First-principles data

Cs2Co2O5 (Cmcm) | r2SCAN meta-GGA | calculated band-gap energy: 1.23 eV
RuIn3 (P42/mnm), +2% biaxial strain in the (110) plane | CAM-B3LYP | calculated band-gap energy: 2.67 eV
Si6C5Sn (P3m1) | HSEsol | calculated band-gap energy: 0.00 eV
strontium manganese tantalum oxide Sr2MnTaO6 (#12) | HSE06 hybrid DFT | calculated band-gap energy: 2.49 eV
calcium iridium cadmium nitride Ca2IrCdN (#123) | r2SCAN meta-GGA | calculated band-gap energy: 0.00 eV
Bi4SiTe7 (P-3m1) | HSE06 hybrid DFT | calculated band-gap energy: 0.92 eV
D019 MoIr3, -0.75% biaxial strain in the (0001) plane | HSE06 hybrid DFT | calculated band-gap energy: 0.00 eV
ThPtSn (F-43m) | HSE06 hybrid DFT | calculated band-gap energy: 1.06 eV
BiCr3(BO3)4 (#155) | HSE06 hybrid DFT | calculated band-gap energy: 4.32 eV
lanthanum copper plutonium sulfide La2CuPuS5 (#36) | r2SCAN meta-GGA | calculated band-gap energy: 0.00 eV
Fe0.75In0.25PO4 (#63), random alloy | HSE06 hybrid DFT | calculated band-gap energy: 3.36 eV
Cd3SSe2 (P3m1) | HSE06 hybrid DFT | calculated band-gap energy: 1.60 eV